First-principles data

Within r2SCAN + spin-orbit coupling, CB electrons in Bi<sub>2</sub>OS<sub>2</sub> (Cmc2<sub>1</sub>, orthorhombic) (remark: The undoped crystal's own electrons and holes change the coefficient by 10 μV/K or more up to 10¹⁸ per cm³ at 900 K, and the second set's often at heavier doping and lower temperature too. Those values hang on the gap, and on giving electrons and holes the same relaxation time. r2SCAN usually makes a gap too narrow. HSE06 gives these bands a gap of 1.29 eV) is found to have a highest power factor over relaxation time (with a coefficient of at least 100 microvolt per K, 300 K) of 2.6 ×10¹⁰ W/(m K² s) and a highest power factor over relaxation time (with a coefficient of at least 100 microvolt per K, 600 K) of 7.4 ×10¹⁰ W/(m K² s). the P-3m1 HfSe<sub>2</sub>(0001)/Cmcm Ta<sub>3</sub>N<sub>5</sub>(001) interface was studied in r2SCAN+rVV10 with HSE06 band edges, where its valence offset (film less substrate) equals -0.66 eV and its conduction offset (film less substrate) equals -1.90 eV. Within r2SCAN+rVV10 with HSE06 band edges, a N<sub>Se</sub> center in Sr<sub>5</sub>SeS<sub>4</sub> (C2/m, monoclinic) is found to have an emission width at 300 K (hole capture at charge -1) of 0.48 eV. F-43m AlSb(110)/I-42d CuAlTe<sub>2</sub>(110) was studied in r2SCAN+rVV10, where its work of separation equals 1.23 J/m², its shortest distance across equals 2.51 Å and its interface dipole equals -0.01 eV. InScS<sub>3</sub> (P2<sub>1</sub>/m, monoclinic) was studied in r2SCAN and r2SCAN+rVV10, where its highest polar longitudinal frequency equals 416 cm-1. NiMoB (Pnma, orthorhombic) was studied in r²SCAN, where its mean Bader charge (Mo) equals 0.90 e, its mean Bader charge (Ni) equals -0.17 e and its mean Bader charge (B) equals -0.73 e. The (31-2) surface of Mg5SeS4 (C2/m) was studied in r²SCAN, where its surface ionization energy equals 5.74 eV. Within r2SCAN+rVV10 shifted to the HSE06 gap, C<sub>6</sub>H<sub>14</sub>F<sub>4</sub>N<sub>2</sub>O<sub>2</sub>Zr (P-1, triclinic) is found to have an onset of direct absorption at 1 per μm of 6.17 eV, a computed onset above band gap of 0.05 eV, an onset of direct absorption at 10 per μm of 6.23 eV, a direct absorption at 589 nm of 0.00 per μm and an efficiency of an ideal solar cell 0.5 μm thick by direct absorption of 0.0 %. Within r2SCAN with HSE06 band edges, a N<sub>Ga</sub> center in GaMg<sub>2</sub>PN<sub>4</sub> (Pmn2<sub>1</sub>, orthorhombic) (under the most favorable growth conditions for the defect) is found to have a formation energy with Fermi level in mid gap of 7.59 eV. Within r2SCAN+rVV10, a ZnCd<sub>3</sub>Se<sub>4</sub>(110) slab (P-43m, cubic) (CdZnSe<sub>2</sub> termination above Se, from the bulk band edges) is found to have a surface ionization energy of 6.03 eV. RuY (Pm-3m, cubic) was studied in GGA-PBEsol, where its elastic constant C44 equals 40.01 GPa, its Drude plasma energy (mean over directions) equals 7.010 eV, its resistivity times mean free path, ρλ (mean over directions) equals 7.556 10⁻¹⁶ Ω m², its Poisson's ratio (Hill average) equals 0.321, its longitudinal speed of sound in a polycrystal equals 4.791 km/s and its transverse speed of sound in a polycrystal equals 2.462 km/s. Within r2SCAN + spin-orbit coupling, positive charge carriers (holes) in La<sub>3</sub>ONSe<sub>2</sub> (C2/m, monoclinic) is found to have a Seebeck coefficient at 900 K (doping 1e+18 per cm³) of 770 μV/K, a Seebeck coefficient at 900 K (doping 1e+19 per cm³) of 572 μV/K, a Seebeck coefficient at 900 K (doping 1e+20 per cm³) of 374 μV/K and a Seebeck coefficient at 900 K (doping 1e+21 per cm³) of 183 μV/K. Within r2SCAN+U, a SnFeF<sub>6</sub>(101) slab (P-1, triclinic) (F termination above 2 F) is found to have a moment within spheres of topmost atoms (Fe) of 3.42 μB. Within r²SCAN, ZrNiPtIn (F-43m) is found to have a plasma frequency of 4.64 eV, a rms Fermi velocity of 4.57 ×10⁵ m/s and a resistivity times mean free path of 10.7 ×10⁻¹⁶ Ω m². Within OFR2, Sn7C (Pm) is found to have a density of states within about 0.2 eV of the Fermi level of 0.214 states/eV per atom. Within r²SCAN, ZnBeSi<sub>2</sub>As<sub>4</sub> (I-4, tetragonal) (for T = 600 K) is found to have a median free path (heat carriers) of 190 nm, a median speed (heat carriers) of 3.0 km/s and a median lifetime (heat carriers) of 62 ps. Within r2SCAN with HSE06 band edges, interstitial Mn in AgMnO4 (P21/c) (in equilibrium with the phases into which the crystal would decompose) is found to have a formation energy with Fermi level in mid gap of 2.11 eV. Within r2SCAN + spin-orbit coupling, CB electrons in Bi<sub>2</sub>Ba<sub>5</sub>O<sub>2</sub> (C2/m, monoclinic) (remark: The undoped crystal's own electrons and holes change the coefficient by 10 μV/K or more up to 10¹⁸ per cm³ at 900 K, and the second set's often at heavier doping and lower temperature too. Those values hang on the gap, and on giving electrons and holes the same relaxation time. r2SCAN usually makes a gap too narrow. HSE06 gives these bands a gap of 1.11 eV) is found to have a highest power factor over relaxation time (300 K) of 6.5 ×10¹⁰ W/(m K² s), a highest power factor over relaxation time (600 K) of 20 ×10¹⁰ W/(m K² s) and a highest power factor over relaxation time (900 K) of 33 ×10¹⁰ W/(m K² s). Within r2SCAN+rVV10, amorphous Si60Y40 oxide (remark: a learned potential made the glass) is found to have a Cahill-Pohl minimum thermal conductivity at 300 K of 0.99 W/(m K), a Cahill-Pohl minimum thermal conductivity at high temperature of 1.1 W/(m K), a longitudinal speed of sound of 5.54 km/s and a transverse speed of sound of 2.95 km/s. In<sub>2</sub>BaO<sub>4</sub> (P2<sub>1</sub>/m, monoclinic) was studied in r²SCAN, where its electron effective mass equals 0.35 electron masses. MnAl2Te4 (I-4) was studied in HSE, where its computed least direct gap equals 2.64 eV and its computed band gap with spin-orbit coupling equals 2.39 eV. Within HSE, CdAu<sub>2</sub>GeSe<sub>2</sub>S<sub>2</sub> (P1, triclinic) (remark: without LO-TO splitting) is found to have a highest zone-center phonon of 412 cm⁻¹. Within PBEsol+SOC, Al<sub>3</sub>Rh<sub>2</sub>Mn (P4/mmm, tetragonal) ((001) in-plane biaxial strain of -1.5%) is found to have a density of states within about 0.2 eV of the Fermi level of 0.317 states/eV per atom, a largest spin moment on one atom of 2.337 μB and a largest orbital moment on one atom, in size of 0.033 μB. PdCo<sub>4</sub>Fe (P3m1, trigonal) was studied in GGA-PBEsol, where its density of states within about 0.2 eV of the Fermi level equals 0.924 states/eV per atom, its spin polarisation near the Fermi level equals -61.63 % and its largest spin moment on one atom equals 2.578 μB.